## tetragonal Hf$_2$ZrTiO$_8$ (space group P$\bar{4}$2m)
PBEsol results
cell volume V: 127.1 Å³
number of atoms in the cell: 12

## wurtzite gallium(III) antimonide
LDA results
volume of the unit cell (4 atoms): 112.1 Å³
volume per atom: 28.02 Å³

## Janus SnSSe
LDA results
unit-cell volume (3 atoms): 69.09 Å³

## NaH2As3O9 (space group P-1)
PBEsol results
unit cell volume (Z = 2): 351.6 Å³
volume per atom: 11.72 Å³

## orthorhombic In$_3$AsS$_2$ (space group Immm)
LDA results
cell volume (12 atoms): 257.3 Å³
volume per atom: 21.44 Å³

## CsNpVI6 (space group P312)
r²SCAN+U results
unit cell volume: 455.0 Å³
number of formula units Z: 1

## orthorhombic Sn$_2$GeSiO$_8$ (space group Cmmm)
LDA results
unit-cell volume: 241.6 Å³
number of atoms in the cell: 24

## rhombohedral SrCoGe$_2$ (space group R$\bar{3}$m)
r2SCAN results
cell volume (hexagonal axes): 241.4 Å³
number of formula units Z: 3

## ScCsF₄ (space group P4/mmm, No. 123)
r2SCAN results
unit cell volume: 111.4 Å³
number of atoms in the cell: 6

## tetragonal Cs$_2$Eu$_2$AsSb (space group P4mm)
r2SCAN results
cell volume: 257.8 Å³
number of formula units Z: 1

## rhombohedral Ti$_2$WC$_2$ (space group R3m)
optB88-vdW results
cell volume V (hexagonal axes, 15 atoms): 175.9 Å³

## monoclinic Fe$_3$O$_4$ (ferrosoferric oxide) (space group Pm)
r²SCAN+U results
unit cell volume: 153.4 Å³
number of formula units Z: 2

## WV₂TaCN₃ (space group P3m1)
PET-OMAD-S (machine-learned potential) results
cell volume (Z = 1): 76.21 Å³
volume per atom: 9.527 Å³

## tetragonal Ca$_2$SnO$_4$ (dicalcium stannate) (space group I4/mmm)
PBEsol results
unit cell volume (Z = 2): 191.9 Å³

## orthorhombic Mg$_4$NbRh$_4$Zn (space group Cmmm)
r2SCAN results
volume of the unit cell: 319.2 Å³
number of formula units Z: 2

## LT-TiPtGe
HSE06 results
unit cell volume (12 atoms): 208.5 Å³

## orthorhombic SrPtAl$_2$ (space group Cmcm)
r2SCAN results
cell volume V (Z = 4): 357.4 Å³

## rutile WO2 (space group P42/mnm)
SCAN results
volume of the unit cell: 65.47 Å³
number of formula units Z: 2
volume per atom: 10.91 Å³

## orthorhombic Cs$_2$RbAl$_2$AsSe$_3$ (space group Pnma)
r²SCAN+rVV10 results
volume of the unit cell (Z = 4): 1189 Å³
volume per atom: 33.03 Å³

## tetragonal AlAsO$_4$ (aluminium arsenate) (space group I$\bar{4}$)
MACE-MPA-0+D3(BJ) (machine-learned potential) results
unit-cell volume (Z = 2): 199.7 Å³

## rhombohedral MgZnO$_2$ (space group R$\bar{3}$m)
PET-OMAD-S (machine-learned potential) results
unit cell volume (hexagonal axes, 12 atoms): 114.5 Å³

## CaMgIn (space group P4/nmm)
PET-OMAD-S (machine-learned potential) results
conventional cell volume (6 atoms): 162.8 Å³
volume per atom: 27.14 Å³

## tetragonal Ru$_3$Al$_2$Ge$_2$ (space group I4/mmm)
r2SCAN results
cell volume: 193.5 Å³
number of formula units Z: 2

## rhombohedral TiV$_2$B$_6$ (space group R$\bar{3}$m)
PET-OMAD-S (machine-learned potential) results
unit-cell volume (hexagonal axes, 27 atoms): 212.9 Å³

## elpasolite Cs$_2$KCrF$_6$
MACE-MPA-0 (machine-learned potential) results
conventional cell volume (Z = 4): 795.5 Å³
volume per atom: 19.89 Å³

## hexagonal W$_3$MoS$_8$ (space group P$\bar{6}$m2)
GFN1-xTB (tight binding) results
volume of the unit cell: 205.7 Å³
number of atoms in the cell: 12

## orthorhombic HgMgSe$_2$ (space group Pmc2$_1$)
PET-OMat-S (machine-learned potential) results
unit-cell volume: 230.5 Å³
number of formula units Z: 2
volume per atom: 28.81 Å³

## rhombohedral LiYSe$_2$ (space group R$\bar{3}$m)
PBEsol results
cell volume (hexagonal axes, 12 atoms): 267.0 Å³

## monoclinic TiAs$_2$O$_7$ (titanium pyroarsenate) (space group C2)
r2SCAN results
unit-cell volume: 253.8 Å³
number of atoms in the cell: 20

## 4H-SnS2 (space group P63mc)
PBEsol+D3 results
cell volume V: 131.5 Å³
number of atoms in the cell: 6
volume per atom: 21.91 Å³

## zinc-blende SnGe
PBEsol results
cell volume V: 228.0 Å³
number of atoms in the cell: 8
volume per atom: 28.50 Å³

## rhombohedral Mg$_4$Rh$_3$Ni (space group R$\bar{3}$m)
PET-OMat-S (machine-learned potential) results
unit cell volume (hexagonal axes, Z = 3): 357.5 Å³
volume per atom: 14.90 Å³